Computed values

ordered Hf0.5Zr0.5Pt in Amm2
functional: r²SCAN
mean Bader charge (Hf): 1.84 e
mean Bader charge (Zr): 1.80 e
mean Bader charge (Pt): -1.82 e

Sn2Ge in P43212, temperature: 600
functional: Boltzmann equation in PET-MAD, on a structure that the potential relaxed and DFT didn't
share of the lattice thermal conductivity that is tunnelling between modes at 600 K by the Boltzmann equation in a learned potential: 3.96 %
share of the heat-carrying phonons' scattering that is by four-phonon collisions at 600 K by the Boltzmann equation in a learned potential: 18.6 %
free path beyond which half of the heat is carried at 600 K by the Boltzmann equation in a learned potential: 102.5 nm
lattice thermal conductivity along a at 600 K by the Boltzmann equation in a learned potential: 2.72 W/(m K)
lattice thermal conductivity along b at 600 K by the Boltzmann equation in a learned potential: 2.72 W/(m K)
lattice thermal conductivity along c at 600 K by the Boltzmann equation in a learned potential: 1.86 W/(m K)

CoNaIO6 in P312
functional: r²SCAN
nearest neighbours (Co–O): 1.87 Å
nearest neighbours (I–O): 1.89 Å
nearest neighbours (Na–O): 2.41 Å

YCoZnGe2 in Pmma
functional: r²SCAN
volume: 17.0 Å³ per atom